Computed values

Pt3Ag5 (P4/mmm), Mg at the Ag position (site 2 of 3), substituted fraction x = 1/20
functional: r2SCAN
ΔE_sub: -1.3 eV

LiAuP2 (Cc), Zn at the Au position, substituted fraction x = 1/10
functional: PET-OMat-S+D3(BJ) (machine-learned potential)
ΔE_sub: 0.5 eV

V12AuSi3 (Pmmm), Fe at the vanadium position (site 4 of 5), substituted fraction x = 1/24
functional: r2SCAN
ΔE_sub: 0.6 eV

chalcopyrite ZnSnAs2 (I-42d), Ga substituting for Sn, 1 in 8
functional: PBEsol
ΔE_sub: -0.1 eV